Simulation summary

## Ir3Ge7 in Im-3m
r2SCAN results
average QTAIM charge of Ir: -1.01 e
average QTAIM charge of Ge: 0.43 e

## IrPtAl2 in P4/mmm
r2SCAN results
average QTAIM charge of Ir: -2.33 e
average QTAIM charge of Pt: -2.13 e
average QTAIM charge of Al: 2.23 e

## Ca3Ag8Zn3 in Immm
r2SCAN results
volume-normalized absorption cross section of a small nanosphere in water (400–700 nm): 23 μm²/μm³
volume-normalized absorption cross section of a small nanosphere in water (700–1350 nm): 2.5 μm²/μm³

## β-beryllium dichloride
r2SCAN results
bulk modulus B0: 10 GPa

## Cd3PI3 in Pm
an optimally tuned hybrid (PBE-based) results
tuned fraction of short-range exact exchange: 24.0 %
Wannier spread Ω of the orbital used for tuning: 3.81 Å²

## LaScGe3 in P63/mmc
r2SCAN results
volume-normalized absorption cross section of a small nanosphere in water (400–700 nm): 13 μm²/μm³
volume-normalized absorption cross section of a small nanosphere in water (700–1350 nm): 4.9 μm²/μm³

## Ce3AgS6 in Cmc21
r2SCAN results
average volume per atom: 24 Å³/atom

## Zr2TaTe6(20-1) slab in C2/m
r2SCAN+D4 results
specific surface energy: 0.1 J m⁻²

## Pd5Sb in Cmmm
r2SCAN results
shear modulus G: 42.6 GPa
modulus of elasticity: 118 GPa
Poisson ratio (ν): 0.38
density ρ: 11.5 g cm⁻³
B: 169 GPa
universal anisotropy factor AU: 1.5

## MnAl2TeO8 in Cmmm
r2SCAN+U shifted to the HSE06 gap results
energy at which direct absorption first reaches 1 per micrometre: 3.32 eV
calculated excess of the optical onset over the energy gap: 0.38 eV
energy at which direct absorption first reaches 10 per micrometre: 4.22 eV
direct absorption coefficient at 589 nm: 0.00 per μm
ideal solar cell efficiency for a 0.5 μm thick absorber with direct absorption only: 2.1 %

## Cu3PS4 (copper(I) tetrathiophosphate) in Pmn21
r2SCAN results
ΔE(VB1–VB2): 0.00 eV

## Cu2CdB2O6 in P21/c
r2SCAN+U results
average QTAIM atomic volume of Cu: 10.3 Å3
average QTAIM atomic volume of Cd: 14.8 Å3
average QTAIM atomic volume of B: 1.6 Å3
average QTAIM atomic volume of O: 13.7 Å3

## BaZnIn4 in Cmcm
r2SCAN results
E_f: -0.3 eV atom⁻¹

## Na2PbNiO4 in C2/c
r2SCAN+U results
E_f: -1.5 eV atom⁻¹

## TiNiSn in Pnma
r2SCAN results
unscreened intraband plasma energy: 2.10 eV
lowest unscreened intraband plasma energy over electric-field directions: 1.92 eV
lowest bulk plasmon energy: 16.02 eV
solar-weighted absorptance of an optically thick sample: 49 %
visible light transmittance of a 10 nm film: 28 %
spectral width of the hyperbolic regime: 0.00 eV

## Mg2FeRh4Sn in P4/mmm
r2SCAN results
shear modulus G: 92.3 GPa
modulus of elasticity: 234 GPa
Poisson ratio (ν): 0.27
density ρ: 8.97 g cm⁻³
B: 170 GPa
universal anisotropy factor AU: 0.10

## Ca2Bi2O2S3(20-1) slab in C2/m, S termination above Bi, from the bulk band edges
r2SCAN results
CBM depth below vacuum: 3.1 eV

## Ga3AlBAs5 in R3m
PBEsol results
E_f: -0.2 eV atom⁻¹

## Co2Ni5Pt in Immm
HSE06 results
calculated band gap: 0.0 eV

## rock-salt potassium bromide in Fm-3m
PBEsol results
rigidity modulus μ of the isotropic aggregate: 8.16 GPa
isotropic Young's modulus: 20.8 GPa
isotropic Poisson ratio ν: 0.275
stiffness matrix element C11: 36.7 GPa
stiffness matrix element C12: 4.8 GPa
stiffness matrix element C13: 4.8 GPa
lab value: shear modulus 7.2 GPa (rocksalt), Young's modulus 26.9 GPa (cubic, single crystal), Poisson's ratio 0.3 (rocksalt), C11 34.5 GPa (293 K), C12 5.6 GPa (single crystal, 298 K, adiabatic)

## Ge0.625Rh0.375Se in Pnma, statistically disordered mixed crystal
r2SCAN+rVV10 results
remark: The cell didn't keep the structure that is given, since its atoms moved up to 0.9 Å from their sites, so its values are those of a distorted form
mixing enthalpy ΔH_mix: 4.0 meV per atom
enthalpic interaction parameter: 0.034 eV per shared site
net spin magnetization: 0.00 μ_B/atom
density ρ: 6.72 g cm⁻³
excess volume relative to Vegard's law: -5.4 %

## FePtInO6 in P42nm
HSE06 results
calculated Eg^dir: 0.92 eV

## PbS2O8 in C2/m
r2SCAN+rVV10 results
average volume per atom: 13 Å³/atom

## InSbO3 in R-3
r2SCAN+rVV10 results
layer exfoliation energy: 19.32 meV Å⁻²